Y₃RhGa₃Si₂ (P6̄2m) by r²SCAN => partial DOS of Y 4d states at E_F per eV and Y atom 0.38, partial DOS of Rh 4d states at E_F per eV and Rh atom 0.19, partial DOS of Ga 4s states at E_F per eV and Ga atom 0.009, partial DOS of Ga 4p states at E_F per eV and Ga atom 0.12, partial DOS of Si 3p states at E_F per eV and Si atom 0.071